{"formula": "AuNiTaTi", "sg": "P4mm, #99", "xc": "r2SCAN", "density of states at the Fermi level with spin-orbit coupling [per eV per atom]": 0.46}
{"formula": "Mo3W", "sg": "Immm, #71", "xc": "HSE06", "average volume per atom [Å^3/atom]": 15.5}
{"formula": "Au2SbF8", "sg": "C2/m, #12", "xc": "r2SCAN+rVV10", "electric field gradient V_zz at Sb [×10²¹ V/m²]": 24.8, "EFG asymmetry (Sb)": 0.08, "Sb quadrupolar coupling magnitude [MHz]": 326, "highest zero-field quadrupole resonance frequency of the Sb nuclei [MHz]": 97.6}
{"formula": "InZnHf2", "sg": "P4/mmm, #123", "xc": "r2SCAN", "density of states at the Fermi level [per eV per atom]": 0.79}
{"formula": "Al5As3Se3", "sg": "Cm, #8", "xc": "DD-RSH-CAM with spin-orbit coupling", "calculated electronic band gap [eV]": 2.10}
{"formula": "ZrCuBiS4", "sg": "Imma, #74", "xc": "r2SCAN", "linear pressure coefficient of E_g [meV/GPa]": -45.5, "calculated change in band gap per unit volumetric strain [eV]": 3.20, "calculated direct-gap volume deformation potential a_V [eV]": 3.41, "B [GPa]": 70.3}
{"formula": "InGaP2(112) [zincblende (110)] deposited on copper tantalum sulfide (110)", "xc": "r2SCAN+rVV10 with HSE06 band edges", "barrier height for holes going from InGaP2 to Cu3TaS4 [eV]": 0.423, "barrier height for electrons going from Cu3TaS4 to InGaP2 [eV]": -0.643}
{"formula": "SrK2I2Br2", "sg": "C2/m, #12", "xc": "r2SCAN+rVV10", "average electron effective mass [m0]": 0.65}
{"formula": "MnRh2Ir", "sg": "P4/mmm", "xc": "r2SCAN", "worst-axis resistivity scaling figure of merit ρ_0 × λ [×10⁻¹⁶ Ω m²]": 9.19}
{"formula": "CdCu2GeSe3Te", "sg": "Cm, #8", "xc": "PBEsol", "average volume per atom [Å^3/atom]": 23.9}
{"formula": "BaY4Al5", "sg": "P4/mmm", "xc": "r2SCAN", "G-modulus [GPa]": 29.5, "Young's modulus [GPa]": 74.7, "transverse contraction ratio": 0.27, "theoretical density [g cm⁻³]": 4.10, "B [GPa]": 53.4, "universal elastic anisotropy (A_U)": 4.4}
{"formula": "IrPt2Sn4", "sg": "R-3m", "xc": "r2SCAN", "absorptive part of the interband relative permittivity at 0.5 eV": 27, "absorptive part of the interband relative permittivity at 0.75 eV": 23, "absorptive part of the interband relative permittivity at 1 eV": 36, "absorptive part of the interband relative permittivity at 1.25 eV": 22, "absorptive part of the interband relative permittivity at 1.5 eV": 17, "absorptive part of the interband relative permittivity at 2 eV": 13}